DFT results

the cesium yttrium copper bromide Cs2YCuBr6 (space group #225) was studied in r²SCAN+rVV10, where its mean atomic volume equals 32.1 A^3/atom.
Within MS0, the silver zinc gallium oxide AgZn2GaO4 (space group #121) (remark: doubtful: it includes the strain energy of another functional's geometry) is found to have a heat of formation of -1.34 eV atom⁻¹.
Within r²SCAN+rVV10, the cubic Ir3Ge7(100)/tetragonal Bi2OS2(001) interface is found to have a smallest cross-interface atomic separation of 2.34 Å.
Within r2SCAN, CaHf2Pt2 intermetallic (space group #139) is found to have a Vzz(Ca) of 1.44 ×10²¹ V/m², a (Vxx − Vyy)/Vzz at the Ca site of 0.00, a modulus of the calcium nuclear quadrupole coupling e²Qq/h of 1.42 MHz, a highest NQR transition frequency for Ca of 0.304 MHz and a (Vxx − Vyy)/Vzz at the Hf site of 0.00.
Within r²SCAN+rVV10, the (210) surface of Zr6Ru7Al16 (space group Fm-3m) is found to have a surface energy per unit area of 2.30 J m⁻².
Within r²SCAN+rVV10, Co4Ni3Pt3Cu2 (space group I4/mmm) is found to have a heat of formation of -0.10 eV atom⁻¹.
Within r2SCAN, Hf3SSe2Te3 (space group #156) (-3% biaxial strain in the (0001) plane) is found to have a near-Fermi-level density of states (DOS, window half-width ≈ 0.2 eV) of 0.197 states/eV per atom.
MnFe8Pt3Pd4 intermetallic (space group #99) (on the lattice of MnFe8Co3Pd4) was studied in HSE06, where its computed VBM–CBM gap equals 0.00 eV.
The (001) facet of platinum rhodium selenide Pt3Rh6Se16 (space group #10) was studied in r²SCAN+rVV10, where its surface energy per unit area equals 0.39 J m⁻².
the potassium thallium rhenium bromide KTlReBr6 (space group #163) was studied in r²SCAN+rVV10, where its me* in the ab plane equals 5.5 m_e and its electron m* (∥ c) equals 20 m_e.
the strontium palladium tin oxide Sr2PdSn2O8 (space group #12) was studied in r2SCAN, where its me* equals 2.80 m_e.
ClPoSb (space group #186) was studied in r²SCAN+rVV10, where its mh (∥ ab) equals 0.45 m_e and its mh* along c equals 0.18 m_e.
Within r2SCAN, the cerium platinum antimonide CePt5Sb (space group #2) is found to have an electronic density of states at the Fermi level N(EF) of 0.57 per eV per atom.
Within PBEsol + spin-orbit coupling, CaMg2Au4 intermetallic (space group #139) is found to have an intrinsic resistivity at 300 K of 12.0 micro-ohm cm.
the calcium magnesium telluride Ca5MgTe6 (space group #12) was studied in r²SCAN+rVV10, where its B0 equals 43 GPa.
Gd5O4(SeO3)2Cl3 (space group C2/m) was studied in r2SCAN, where its Bader volume averaged over Gd sites equals 14.8 Å^3, its Bader volume averaged over Se sites equals 14.9 Å^3, its Bader volume averaged over Cl sites equals 31.0 Å^3 and its Bader volume averaged over O sites equals 13.8 Å^3.
Within r²SCAN + spin-orbit coupling, the yttrium aluminum carbide YAl3C3 (space group #194) (remark: The undoped crystal's own electrons and holes change the coefficient by 10 μV/K or more up to 10¹⁸ per cm³ at 300 K, up to 10¹⁹ at 600 K and up to 10²⁰ at 900 K, and the second set's often at heavier doping and lower temperature too. Those values, of which some even have their sign reversed, hang on the gap, and on giving electrons and holes the same relaxation time. r2SCAN usually makes a gap too narrow. HSE06 gives these bands a gap of 0.60 eV) is found to have an intrinsic carrier concentration at 300 K of 1.9e+17 per cm³, an intrinsic carrier concentration at 600 K of 4.8e+18 per cm³ and an intrinsic carrier concentration at 900 K of 2e+19 per cm³.
Within r2SCAN, Ni2ZnAl2 intermetallic (space group #127) is found to have a mean atoms-in-molecules (AIM) charge on Ni of -1.88 e, a mean atoms-in-molecules (AIM) charge on Zn of 0.10 e and a mean atoms-in-molecules (AIM) charge on Al of 1.82 e.
Within HSE06+D3, enargite-type Cu3PS4 is found to have a heat of formation of -0.39 eV atom⁻¹.
Within r2SCAN, Ga5La3O14Si (space group #143) is found to have a dE_g/dP of 47.3 meV/GPa, a computed band gap volume deformation potential of -4.69 eV, a computed dE_g^dir/d ln V of -4.54 eV and a K of 99.0 GPa.
Within r2SCAN, Li3FeN2 (space group Cmce) is found to have a shear elastic modulus of 77 GPa and a Young's modulus of elasticity of 182 GPa.
Within r²SCAN+rVV10, As and Sr on each other's sites in SrAs3 (space group C2/m) (charge: 0) (remark: ends as another defect, in which an exchanged atom lies far from the site that it was given) is found to have a formation energy of a close antisite pair of 2.18 eV.
B2Ca2EuO6 (space group #15) was studied in r2SCAN, where its B0 equals 93 GPa.
Sc3Ni4Zn4 (space group Immm) was studied in r2SCAN, where its Vzz(Zn) equals -3.68 ×10²¹ V/m², its (Vxx − Vyy)/Vzz at the Zn site equals 0.17, its modulus of the zinc nuclear quadrupole coupling e²Qq/h equals 10.8 MHz and its highest NQR transition frequency for Zn equals 3.24 MHz.
Within r2SCAN, Gd5As2O10I (space group C2/m) is found to have a Gd spin moment magnitude (with SOC) of 6.83 μB.
Within r2SCAN, Ba2TiNbO6 (space group Fm-3m) is found to have a heat of formation of -3.28 eV atom⁻¹.
the rubidium potassium bismuth chloride Rb2KBi2Cl9 (space group #150) was studied in r²SCAN+rVV10, where its E_hull equals 44 meV per atom, its E_coh per atom equals 3.10 eV atom⁻¹, its density ρ equals 3.50 g/cm³ and its spin-orbit-corrected formation energy per atom equals -1.652 eV atom⁻¹.
a-Hf0.52La0.3Al0.18O1.3N0.31 was studied in r²SCAN+rVV10 (remark: a learned potential made the glass), where its density ρ equals 7.562 g/cm³, its Young's modulus of elasticity equals 123 GPa, its average cation coordination number equals 5.98, its mean bond length ⟨d⟩ equals 2.219 Å and its formation energy relative to the pure elements equals -3.25 eV atom⁻¹.
Within r2SCAN, the indium tantalum oxide InTaO4 (space group #109) is found to have a computed lowest direct bandgap of 3.30 eV and a computed Eg (with SOC) of 3.29 eV.
Within HSE06 + spin-orbit coupling, p-type carriers in NH4Al(CO3)(OH)2 (space group #62) is found to have an absolute Seebeck coefficient S(T = 300 K) at doping level N = 1e+18 cm⁻³ of 695 uV/K, an absolute Seebeck coefficient S(T = 300 K) at doping level N = 1e+19 cm⁻³ of 496 uV/K, an absolute Seebeck coefficient S(T = 300 K) at doping level N = 1e+20 cm⁻³ of 301 uV/K and an absolute Seebeck coefficient S(T = 300 K) at doping level N = 1e+21 cm⁻³ of 122 uV/K.
Within r2SCAN, SrMg9Ag2 intermetallic (space group #141) is found to have a worst-axis ρ0λ of 29.6 ×10⁻¹⁶ Ω m².
Within r²SCAN shifted to the HSE06 gap, CsBe2ScF8 (space group R-3) is found to have an ordinary refractive index at 589 nm of 1.40 and an index of refraction for c-polarized light (589 nm) of 1.41.